formula  symmetry  theory  remark  result
V3Zn  Pm-3m, cubic  AM05  -  unit cell volume (4 atoms) 52.12 Å³; volume per atom 13.03 Å³
ordered Na0.8Li0.2I  Immm, orthorhombic  HSE06 hybrid DFT  -  unit cell volume (20 atoms) 654.3 Å³; volume per atom 32.71 Å³
Cd8S6TeSe  Pm, monoclinic  MACE-MPA-0 (machine-learned potential)  -  unit cell volume (16 atoms) 446.5 Å³; volume per atom 27.90 Å³
ZrTe2  P21/m, monoclinic  r2SCAN meta-GGA  -  unit cell volume (6 atoms) 178.5 Å³
MgSiF6  R-3, rhombohedral  r2SCAN0  -  unit cell volume (hexagonal axes, 24 atoms) 267.1 Å³; volume per atom 11.13 Å³
Li3Ga2  R-3m  DFT (PBEsol)  -  unit cell volume (hexagonal axes, 15 atoms) 219.6 Å³
Ba3ScHfZrO8F  Imma  HSE06 hybrid DFT  -  unit cell volume (60 atoms) 877.2 Å³
YAgSe2  P3m1, trigonal  HSE06 hybrid DFT  -  unit cell volume 106.0 Å³; number of formula units Z 1
InAl2GaP2Bi2  Amm2, orthorhombic  HSE06 hybrid DFT  -  unit cell volume 432.5 Å³; number of formula units Z 2
SnSrTi2O6  P4mm  MACE-MPA-0 (machine-learned potential)  doubtful: it relaxed to a cell whose proportions differ from the given one's by over 8%  unit cell volume 136.5 Å³; number of formula units Z 1
LiMgPtSn  F-43m, cubic  HISS  -  unit cell volume 263.9 Å³; number of formula units Z 4; volume per atom 16.50 Å³
modderite (CoAs)  -  DFT (PBE)  -  unit cell volume 107.4 Å³; number of formula units Z 4
AuAgPd6In4  P3m1, trigonal  DFT (PBEsol)  -  unit cell volume (Z = 1) 200.6 Å³
ZrSnO4  I41/a, tetragonal  DFT (PBEsol)  -  unit cell volume (Z = 4) 272.7 Å³
LaNiSn  P-62m, hexagonal  r2SCAN meta-GGA  -  unit cell volume 199.3 Å³; number of atoms in the cell 9
LaYSiPoO4  Pbcm, orthorhombic  r2SCAN meta-GGA  -  unit cell volume 513.3 Å³; number of formula units Z 4
MnFe2TcO6  Pc, monoclinic  r2SCAN+U  -  unit cell volume 213.4 Å³; number of atoms in the cell 20
Cu2Hg2Sc2TeS5  P1, triclinic  DFT (PBEsol)  -  unit cell volume 277.3 Å³; number of formula units Z 1; volume per atom 23.11 Å³
Ti6GaSn  P-6m2  SevenNet-l3i5 (machine-learned potential)  -  unit cell volume 137.8 Å³; number of formula units Z 1
Hf4GeC3  Pm-3m, cubic  r2SCAN meta-GGA  -  unit cell volume (8 atoms) 114.3 Å³
PdAl  P213  optB88-vdW  -  unit cell volume (8 atoms) 118.7 Å³; volume per atom 14.84 Å³
RhPt2Si  C2/m, monoclinic  r2SCAN meta-GGA  -  unit cell volume 228.7 Å³; number of formula units Z 4; volume per atom 14.30 Å³
B2NAs  P3m1, trigonal  DFT-LDA  -  unit cell volume (4 atoms) 37.94 Å³; volume per atom 9.486 Å³
Ti5Pt2Cu3In3Sn2  Cm, monoclinic  r2SCAN meta-GGA  -  unit cell volume 564.0 Å³; number of formula units Z 2; volume per atom 18.80 Å³
Ag2HgSnS4  I-42m  optB86b-vdW  -  unit cell volume 395.4 Å³; number of atoms in the cell 16; volume per atom 24.71 Å³
Ta3Cr  Immm  DFT (PBEsol)  -  unit cell volume 128.7 Å³; number of formula units Z 2; volume per atom 16.08 Å³
fcc Sc  -  r2SCAN meta-GGA  -  unit cell volume 100.3 Å³; number of atoms in the cell 4; volume per atom 25.09 Å³
LiAl3P2Se2  P-4m2  r2SCAN+rVV10  -  unit cell volume 172.1 Å³; number of atoms in the cell 8
TiNiAl  Imma, orthorhombic  r2SCAN meta-GGA  -  unit cell volume 165.6 Å³; number of atoms in the cell 12
body-centered cubic Ta  -  r2SCAN meta-GGA  -  unit cell volume 36.10 Å³; number of atoms in the cell 2
MgMoN2  P63/mmc  PET-OMat-S (machine-learned potential)  -  unit cell volume 80.09 Å³; number of formula units Z 2; volume per atom 10.01 Å³
La2PdO2  I4/mmm, tetragonal  r2SCAN+D3(BJ)-ATM  -  unit cell volume (10 atoms) 204.0 Å³; volume per atom 20.40 Å³